r2SCAN predicts that LuGa2 (space group No. 74) has a volume of the unit cell of 228.2 Å³, a number of atoms in the cell of 12 and a volume per atom of 19.02 Å³. r2SCAN gives Ba(BF4)F (space group No. 31) a cell volume of 190.0 Å³ and a number of atoms in the cell of 14.